Calculated properties

r2SCAN run on Li2BaP4 (Fddd) finished: shear modulus = 21.1 GPa, Young's modulus = 54.7 GPa, Poisson ratio = 0.30, density = 3.18 g/cm³, hydrostatic bulk modulus = 43.4 GPa, universal anisotropy index = 1.5
r2SCAN + SOC run on gamma′-GaSe (R-3m) finished: undoped Seebeck coefficient with scattering by density of states (900 K) = -465 μV/K
r2SCAN+rVV10 run on C15H10CsNO5 (P21) finished: hole density of states mass = 8.8 m_e, effective density of valence states at 300 K = 6.5e+20 per cm³, distance to the next valence band = 0.00 eV
r2SCAN+rVV10 with HSE06 band edges run on monoclinic As2Se3, F at the Se position, Wyckoff position 4e at (0.13, 0.62, 0.6) finished: unpaired electrons (charge +1) = 0.00, unpaired electrons (charge 0) = 1, unpaired electrons (charge -1) = 0.00
r2SCAN run on Al7Sr6O16 (I-43d) finished: mean on site force constant (Sr) = 117 N/m, mean on site force constant (Al) = 438 N/m, mean on site force constant (O) = 240 N/m
r2SCAN run on Zn2Zr3O (P4132) finished: states at the Fermi level = 0.69 per eV per atom
HSE06 run on Co2Fe3 (Fmmm) finished: density of states within about 0.4 eV of the Fermi level = 0.311 states/eV per atom, spin polarisation near the Fermi level = -30.92 %, largest spin moment on one atom = 3.101 μB
r2SCAN run on Y2NiGe3 (Pmm2) finished: interband ε2 (0.5 eV) = 32, interband ε2 (0.75 eV) = 34, interband ε2 (1 eV) = 27, interband ε2 (1.25 eV) = 26, interband ε2 (1.5 eV) = 29, interband ε2 (2 eV) = 16
r2SCAN+rVV10 run on Ti3CrSe6S2 (Cm) (remark: the magnetic order is undecided) finished: net moment = 0.22 μB per atom
PBEsol run on CuNi4Pt5 (P4/mmm) finished: net moment = 0.44 μB per atom
r2SCAN run on BaCoTe3 (P21/c) finished: density = 6.11 g/cm³, energy above competing phases = 87 meV/atom, cohesive energy = 3.58 eV/atom, states at Fermi level = 0.38 per eV per atom
r2SCAN run on Au6Ni11Si (P-3) finished: energy of formation = 0.00 eV per atom
r2SCAN run on Pd3La4Si (Pmm2), (100) slab, outermost layer La2Pd2, subsurface La2PdSi and, on the other side, outermost layer La2PdSi, subsurface La2Pd2 finished: mean surface energy = 1.12 J/m², mean tensile surface stress averaged over directions = 1.2 N/m
r2SCAN shifted to the HSE06 gap run on AlGaZnSe4 (I-4) finished: calculated onset above band gap = 0.07 eV, onset of direct absorption at 10 per μm = 3.47 eV, direct absorption at 589 nm = 0.00 per μm, efficiency of an ideal solar cell 0.5 μm thick by direct absorption = 10.1 %
r2SCAN run on Al3InIr2Ca2 (Cm) finished: nearest neighbours (Ir–Al) = 2.49 Å, nearest neighbours (Ir–In) = 2.72 Å, nearest neighbours (Ca–Ir) = 2.87 Å
r2SCAN + SOC run on alpha-PbO2 (Pbcn), electrons (remark: The undoped crystal's own electrons and holes change the coefficient by 10 μV/K or more up to 10¹⁹ per cm³ at 300 K, up to 10¹⁹ at 600 K and up to 10²⁰ at 900 K, and the second set's often at heavier doping and lower temperature too. Those values hang on the overlap, and on giving electrons and holes the same relaxation time. r2SCAN can close a real gap) finished: highest power factor over relaxation time (300 K) = 1.7 ×10¹⁰ W/(m K² s), highest power factor over relaxation time (600 K) = 3.7 ×10¹⁰ W/(m K² s), highest power factor over relaxation time (900 K) = 6.4 ×10¹⁰ W/(m K² s)
r2SCAN run on RhMo3B3 (Cmcm) finished: plasma frequency = 3.52 eV, rms Fermi velocity = 3.36 ×10⁵ m/s, resistivity times mean free path = 14.5 ×10⁻¹⁶ Ω m², lowest plasma frequency = 2.99 eV, highest plasma frequency = 4.26 eV, resistivity times mean free path along best axis = 10.4 ×10⁻¹⁶ Ω m²
r2SCAN, from the optical spectrum run on beta-Sn (I41/amd) finished: plasma energy of the free electrons = 9.06 eV
r2SCAN run on Zn2PtLa8 (C2/m) finished: field gradient Vzz (Zn) = -2.78 ×10²¹ V/m², field gradient's asymmetry (Zn) = 0.26, quadrupole coupling size (Zn) = 8.20 MHz, highest NQR line (Zn) = 2.43 MHz
r2SCAN run on Sn6SiO8 (P63mc) (remark: has imaginary modes; without LO-TO splitting) finished: top optical phonon = 871 cm⁻¹
PBEsol run on DyCuNiGe2 (I-4m2) finished: reflectance at 589 nm = 44.26 %, refractive index at 589 nm = 2.594, extinction coefficient at 589 nm = 2.387, refractive index at 193 nm = 1.646, extinction coefficient at 193 nm = 2.316
r2SCAN run on Ag3Mg2La3 (P63/mcm) finished: nearest neighbours (La–Ag) = 3.01 Å, nearest neighbours (Mg–Mg) = 3.03 Å
r2SCAN, of the electrons alone, at long wavelengths run on AlGaScN3 (Cc) finished: birefringence = 0.042, refractive index = 2.316
r2SCAN run on Cr3Al2CoS8 (R3m) finished: rms displacement along one axis at 0 K (Co) = 0.045 Å, rms displacement along one axis at 0 K (Al) = 0.051 Å, rms displacement along one axis at 0 K (Cr) = 0.041 Å, rms displacement along one axis at 0 K (S) = 0.047 Å